compound  method  ideal work of separation [J m⁻²]  minimum distance across the interface d$_{min}$ [Å]  interface dipole [eV]
SnS(100) (Pnma)/GeSe(100) (Pnma)  r2SCAN+rVV10  0.528  3.47  -0.0435